* Al2GeS (space group I-42d), -0.5% biaxial strain parallel to (110): DFT (LDA) (remark: without LO-TO splitting) highest Γ-point phonon frequency 399 cm-1